Calculations on Sn3Ge (space group P-4m2) with r2SCAN yield an interband contribution to ε_2 at 3 eV of 21 and an interband contribution to ε_2 at 5 eV of 7.9.